La<sub>3</sub>CuZn<sub>2</sub> (space group P4/mmm, No. 123) by r2SCAN => shortest La–Cu distance 3.18 Å, shortest La–Zn distance 3.23 Å